Computed values

mBEEF gives In₂B₄As₃Sb₃ (P3m1, #156) a unit cell volume (12 atoms) of 245.0 Å³.
r²SCAN+SOC predicts that YLuAl2 (P4/mmm) has a unit cell volume (4 atoms) of 89.24 Å³.
r2SCAN predicts that Zn2Ga3Al (Cmmm) has a unit cell volume (12 atoms) of 202.7 Å³.
BEEF-vdW gives Ag₄CuS₂ (R3̄m, #166) a unit cell volume (hexagonal axes) of 408.0 Å³ and a number of formula units Z of 3.
PET-OMAD-S (machine-learned potential) predicts that Bi₃SbSe₃Te₃ (Cm, #8) has a unit cell volume of 606.3 Å³ and a number of atoms in the cell of 20.
LDA gives SnGeSTe (R3m, #160) a unit cell volume (hexagonal axes) of 295.9 Å³ and a number of formula units Z of 3.
Stillinger-Weber (force field) predicts that CdHg₄S₂Te₃ (Cm, #8) has a unit cell volume of 599.5 Å³ and a number of formula units Z of 2.
HSE06 gives Pt₅Ag (P4/mmm, #123) a unit cell volume of 92.90 Å³ and a number of atoms in the cell of 6.
HSE06 predicts that In₂Ga₃As₃S₃ (Pmm2, #25) has a unit cell volume of 277.3 Å³ and a number of formula units Z of 1.
PBEsol predicts that Pt₃TeSSe₄ (Cm, #8) has a unit cell volume of 363.9 Å³, a number of atoms in the cell of 18 and a volume per atom of 20.21 Å³.
r²SCANh predicts that MgBe₁₀C₄N₂ (R3̄m, #166) has a unit cell volume (hexagonal axes) of 354.4 Å³ and a number of atoms in the cell of 51.
r2SCAN gives Ba₄Ac₂Al₉ (R3̄m, #166) a unit cell volume (hexagonal axes, 45 atoms) of 1299 Å³.
PBEsol gives CsBaSbBr₆ (P312, #149) a unit cell volume of 404.0 Å³ and a number of formula units Z of 1.
HSE06 gives AlVSiO₅ (Pnma, #62) a unit cell volume of 357.1 Å³, a number of formula units Z of 4 and a volume per atom of 11.16 Å³.
r²SCAN+rVV10 gives C₁₃H₆F₅N (P1̄, #2) a unit cell volume (50 atoms) of 504.0 Å³.
LDA predicts that ScB₃N₄ (P4̄3m, #215) has a unit cell volume of 60.06 Å³ and a number of atoms in the cell of 8.
PET-OMat-S (machine-learned potential) gives Mo₂Ru₅ (R3̄m, #166) a unit cell volume (hexagonal axes, Z = 3) of 302.3 Å³.
PBEsol predicts that Na₂LiAgBe₄Sb₄ (C2/m, #12) has a unit cell volume of 478.0 Å³, a number of atoms in the cell of 24 and a volume per atom of 19.92 Å³.
AM05 gives CoNiCu (I4mm) a unit cell volume (Z = 2) of 64.04 Å³.
r²SCAN+rVV10 predicts that WP₂Se₇ (P2₁, #4) has a unit cell volume (Z = 4) of 1108 Å³ and a volume per atom of 27.70 Å³.
PBE gives Hg₃ZnS₂Se₂ (I4/mmm, #139) a unit cell volume of 353.9 Å³, a number of formula units Z of 2 and a volume per atom of 22.12 Å³.
r²SCAN+rVV10 gives Cs₃Ag₂ScCl₈ (P3̄m1, #164) a unit cell volume of 440.9 Å³ and a number of atoms in the cell of 14.
r2SCAN gives Nb₂PtPd (I4/mmm, #139) a unit cell volume (Z = 2) of 129.0 Å³.
r2SCAN predicts that Ba₂Sc₂Te₅ (Cmc2₁, #36) has a unit cell volume of 1301 Å³ and a number of formula units Z of 4.
PBE+D3(BJ) gives 2H-tin(IV) sulfide (P3̄m1, #164) a unit cell volume (3 atoms) of 67.55 Å³.
PBE+D3(BJ) gives TlAg3 (Fm-3m) a unit cell volume of 302.7 Å³, a number of atoms in the cell of 16 and a volume per atom of 18.92 Å³.
rVV10 predicts that Hf3Se4Te2 (P3m1) has a unit cell volume (9 atoms) of 248.4 Å³ and a volume per atom of 27.60 Å³.
PET-OMat-S (machine-learned potential) gives BaCo₆As₂ (P4/mmm, #123) a unit cell volume (9 atoms) of 142.7 Å³.
PET-MAD-S 1.6+D3(BJ) (machine-learned potential) gives BaYBS₄ (C2/m, #12) a unit cell volume of 638.2 Å³, a number of atoms in the cell of 28 and a volume per atom of 22.79 Å³.
r2SCAN gives RhPtP (Pcca, #54) a unit cell volume (Z = 4) of 176.2 Å³ and a volume per atom of 14.68 Å³.
r²SCAN+D3(BJ)-ATM predicts that Sc₂V₃Rh (R3̄m, #166) has a unit cell volume (hexagonal axes, 18 atoms) of 290.7 Å³.
HSEsol predicts that Co₂CuAgAl₄ (C222, #21) has a unit cell volume (Z = 2) of 201.6 Å³ and a volume per atom of 12.60 Å³.